DFT results

* a-TiO2-ZrO2-TeO2 (35 mol% TiO2 and 6 mol% ZrO2, balance TeO2): r²SCAN+rVV10 (remark: a learned potential made the glass) vibrational entropy at 300 K 2.56 k_B per atom, zero-point energy 66.7 meV/atom